First-principles data

With r2SCAN meta-GGA, we obtain for the Cr-Co-Ir-Al compound CrCoIrAl (F$\bar{4}$3m) a bare conduction-electron plasma energy E$_p$ of 2.28 eV, a ħω of the lowest plasmon of 18.36 eV, a solar absorptance α$_s$ (opaque) of 49 %, a VLT (10 nm film) of 18 % and a mean ε2 over 800–2500 nm (interband only, no Drude term) of 24.
With dielectric-dependent PBE0, we obtain for an a-Hf$_{0.8}$Al$_{0.2}$O$_{1.63}$N$_{0.18}$/4H-SiC stack (remark: a learned potential made the glass) a calculated dielectric film band gap (E$_g$) of 5.390 eV.
Calculations on BiTiTeO$_6$ (P$\bar{3}$1c) with r2SCAN meta-GGA yield a modulus of elasticity in shear of 61.0 GPa, a Young's modulus of 160 GPa, a Poisson's ratio (μ) of 0.31, a theoretical density of 6.63 g/cc, a bulk modulus under hydrostatic loading of 132 GPa and a universal anisotropy index (5G_V/G$_R$ + K$_V$/K$_R$ − 6) of 0.69.
Calculations on La6PdZn5 (Cmmm) with r2SCAN meta-GGA (remark: metallic, and in good metals electrons carry most of the heat) yield a ratio of bulk to shear moduli (K/G) of 2.30, a P-wave velocity V$_P$ of 3.54 km s⁻¹, a shear wave velocity of 1.86 km s⁻¹, a Debye-averaged speed of sound of 2.08 km s⁻¹, a Debye characteristic temperature of 208 K and an amorphous limit of the lattice thermal conductivity of 0.46 W/(m·K).
With r2SCAN with HSE06 band edges, we obtain for an O dopant on a Bi site in Ti2Ni2AlBi (I-42d, tetragonal) (Δμ at the growth limit of lowest defect ΔHf) an E$_{form}$ (E$_F$ at midgap) of 5.31 eV.
Calculations on Bi3 Ce1 Na3 Se8 (R-3m) with r2SCAN+rVV10 yield an EFG V$_{zz}$ (Bi) of -4.22 ×10²¹ V/m², an asymmetry parameter of the electric field gradient at Bi of 0.71, a modulus of the bismuth nuclear quadrupole coupling e²Qq/h of 43.0 MHz and a highest ν$_{NQR}$(Bi) of 6.87 MHz.
With r2SCAN+rVV10, we obtain for potassium protactinium bromide (K$_2$PaBr$_6$) (P2$_1$/c) an EFG V$_{zz}$ (K) of -0.53 ×10²¹ V/m², an asymmetry parameter of the electric field gradient at K of 0.31, a modulus of the potassium nuclear quadrupole coupling e²Qq/h of 0.776 MHz and a highest ν$_{NQR}$(K) of 0.395 MHz.
With r2SCAN meta-GGA, we obtain for gallium vanadate (C2/m) a strongest IR peak position of 488 cm^-1, an absolute infrared intensity of the most intense band of 1828 km/mol, a total infrared intensity of 8549 km/mol and a max. polar LO freq. of 1058 cm^-1.